Calculated properties

r2SCAN+U run on Sr4MgV3O13 (P21/m) finished: magnetization M = 0.00 Bohr magnetons per atom
DFT (r2SCAN) run on SrLaZn2 intermetallic (P4/mmm, No. 123) finished: magnetization M = 0.00 Bohr magnetons per atom
r2SCAN+rVV10 run on niobium selenide Nb2Se3 (P-62c, No. 190) finished: magnetization M = 0.00 Bohr magnetons per atom
DFT-PBEsol run on barium niobium oxide Ba5Nb5O17 (Immm, No. 71) finished: magnetization M = 0.00 Bohr magnetons per atom
DFT (r2SCAN) run on Ba3Hg8Sn3 intermetallic (Immm, No. 71) finished: magnetization M = 0.00 Bohr magnetons per atom
r2SCANh run on tantalum niobium oxide TaNbO5 (Pnma, No. 62) finished: magnetization M = 0.00 Bohr magnetons per atom
r2SCAN+D4 run on PtSeS (R3m, No. 160) finished: magnetization M = 0.00 Bohr magnetons per atom
r2SCAN+rVV10 run on Ge4Te3Se (P2/c, No. 13) finished: magnetization M = 0.00 Bohr magnetons per atom
DFT (r2SCAN) run on Sr3YFeN4 (P21/c) finished: magnetization M = 0.00 Bohr magnetons per atom
r2SCAN+rVV10 run on zinc indium sulfide Zn2In2S5 (R3m, No. 160) finished: magnetization M = 0.00 Bohr magnetons per atom
optB86b-vdW run on MoPt2-type VPt2 finished: magnetization M = 0.00 Bohr magnetons per atom
r2SCAN+U run on Li2Mn(CO3)(PO4) (P21/m, No. 11) finished: magnetization M = 0.33 Bohr magnetons per atom
DFT (r2SCAN) run on Y4ZrCo5 intermetallic (P4/mmm, No. 123) finished: magnetization M = 0.00 Bohr magnetons per atom
r2SCAN+U run on francium radium uranium oxide Fr2RaU2O7 (I4/mmm, No. 139) finished: magnetization M = 0.00 Bohr magnetons per atom
r2SCAN+rVV10 run on scandium indium uranium telluride Sc2In3UTe6 (C2/m, No. 12) finished: magnetization M = 0.25 Bohr magnetons per atom
DFT (r2SCAN) run on Sr2YBiCu2O7 (Ima2, No. 46) finished: magnetization M = 0.00 Bohr magnetons per atom
DFT (r2SCAN) run on chromium aluminum carbide Cr3AlC2 (P63/mmc, No. 194) finished: magnetization M = 0.39 Bohr magnetons per atom
TM run on copper chromium telluride CuCrTe2 (R-3m, No. 166), P = 4 GPa finished: magnetization M = 0.69 Bohr magnetons per atom
DFT (r2SCAN) run on Sc2Mn3Al2B3 (C2/m) (remark: the magnetic order is undecided) finished: magnetization M = 0.00 Bohr magnetons per atom
SOGGA run on Sc3TiAu4 intermetallic (P4/mmm, No. 123) finished: magnetization M = 0.14 Bohr magnetons per atom
r2SCAN+rVV10 run on Rb2PaI4Br2 (C2/m, No. 12) finished: magnetization M = 0.00 Bohr magnetons per atom
DFT (r2SCAN) run on YNi4Pt intermetallic (Cmmm, No. 65) finished: magnetization M = 0.31 Bohr magnetons per atom
revPBE+D3 run on C15 ZrFe2 finished: magnetization M = 0.99 Bohr magnetons per atom; vs measured: saturation moment per atom 1.07 μB (C15, 4.2 K)
DFT (r2SCAN) run on nickel gold carbide Ni3AuC (Pm-3m, No. 221) finished: magnetization M = 0.18 Bohr magnetons per atom